Compound  Symmetry  Theory  Remark  Result
YFe4As12  Im-3  DFT-r2SCAN  -  unit cell volume (Z = 2) 567.1 Å³; volume per atom 16.68 Å³
trigonal WSSe  P3̄m1, no. 164  GFN1-xTB (tight binding)  -  unit cell volume 107.6 Å³; number of formula units Z 2
orthorhombic Al₂ZrZn₃Ir₆  Immm, no. 71  DFT-r2SCAN  -  unit cell volume (24 atoms) 340.1 Å³
monoclinic MoW₃Te₄Se₄  Pm, no. 6  PBE+D3(BJ)  -  unit cell volume (12 atoms) 268.8 Å³
tetragonal AlPd₃Pt₄  I4/mmm, no. 139  DFT-HSE06  -  unit cell volume (16 atoms) 235.7 Å³; volume per atom 14.73 Å³
CaInS2Cl  P3m1  DFT-HSE06  -  unit cell volume 140.1 Å³; number of formula units Z 1; volume per atom 28.01 Å³
hexagonal UCsTe₂  P6₃/mmc, no. 194  r2SCAN+rVV10  -  unit cell volume (Z = 2) 330.3 Å³
tetragonal SnCoRh₂  I4/mmm, no. 139  DFT-PBE  -  unit cell volume (Z = 2) 119.0 Å³
Li2Ag2TiSe4  C222  DFT-r2SCAN  -  unit cell volume 482.2 Å³; number of formula units Z 2; volume per atom 26.79 Å³
Sc3Zn4SnSi  P-6  WC  -  unit cell volume (Z = 1) 154.2 Å³
cubic UMn₂BaO₆  Fm3̄m, no. 225  r2SCAN+U  -  unit cell volume 723.2 Å³; number of formula units Z 4; volume per atom 18.08 Å³
Ti3NbMoSi3  P4mm  HSE12s  -  unit cell volume (Z = 1) 121.3 Å³
cubic NbFeBa₂O₆  Fm3̄m, no. 225  DFT-r2SCAN  -  unit cell volume 534.4 Å³; number of atoms in the cell 40
rhombohedral Fe₃TiHfP₂  R3m, no. 160  DFT-HSE06  -  unit cell volume (hexagonal axes) 258.8 Å³; number of atoms in the cell 21
Mg6Hf2ZrIn3  C2/m  DFT-HSE06  -  unit cell volume 509.0 Å³; number of atoms in the cell 24; volume per atom 21.21 Å³
orthorhombic NaSiON  Pca2₁, no. 29  DFT-r2SCAN  -  unit cell volume 184.2 Å³; number of atoms in the cell 16; volume per atom 11.51 Å³
tetragonal GeO₂  -  DFT-r2SCAN  -  unit cell volume (Z = 2) 56.10 Å³; volume per atom 9.350 Å³
Ti5V3C2N2  Cm  DFT-PBEsol  -  unit cell volume (Z = 2) 280.4 Å³
Co6Zn3Sn2Pb  Immm  DFT-HSE06  doubtful: the cells may differ in a second way, such as a distortion that only some of them made, so their differences needn't come from the stated change  unit cell volume 374.3 Å³; number of formula units Z 2
monoclinic IrRh₂Ca₈  Cm, no. 8  DFT-r2SCAN  -  unit cell volume 637.1 Å³; number of formula units Z 2
tetragonal PbSr₃Se₄  P4/mmm, no. 123  DFT-PBEsol  -  unit cell volume 235.5 Å³; number of formula units Z 1
trigonal Al₂GaInO₆  P3̄m1, no. 164  PET-MAD-S 1.6+D3(BJ) (machine-learned potential)  -  unit cell volume 101.2 Å³; number of formula units Z 1
tetragonal AgBr  P4₂/mnm, no. 136  BLYP  -  unit cell volume 285.0 Å³; number of atoms in the cell 8
PtPd  P-6m2  DFT-PBEsol  -  unit cell volume (Z = 1) 29.68 Å³
trigonal In₂Pd₃Ni  P3̄m1, no. 164  PET-OMat-S (machine-learned potential)  -  unit cell volume 98.31 Å³; number of formula units Z 1
Pt8Si3  I4/mmm  DFT-r2SCAN  -  unit cell volume (Z = 2) 349.1 Å³
Ti2Nb2CoAl7  Imm2  DFT-PBEsol  -  unit cell volume 363.2 Å³; number of atoms in the cell 24
karrooite (MgTi2O5)  Cmcm  LAK  -  unit cell volume (32 atoms) 370.7 Å³
cubic ScBi₃O₆  Ia3̄, no. 206  DFT-r2SCAN  -  unit cell volume 1260 Å³; number of atoms in the cell 80; volume per atom 15.75 Å³
orthorhombic FeMn₂O₅  Cmcm, no. 63  DFT-r2SCAN  -  unit cell volume 346.6 Å³; number of formula units Z 4; volume per atom 10.83 Å³
orthorhombic CoLa  Cmcm, no. 63  DFT-r2SCAN  -  unit cell volume (8 atoms) 186.1 Å³
triclinic La₅LiSi₄ON₁₀  P1, no. 1  DFT-r2SCAN  -  unit cell volume 287.7 Å³; number of atoms in the cell 21